We ran r2SCAN on Sc7SiS5 in Cmcm and found that its compression modulus is 100 GPa.

We ran r2SCAN on Y8PtAs3Se4 in R-3m and found that its compression modulus is 75 GPa.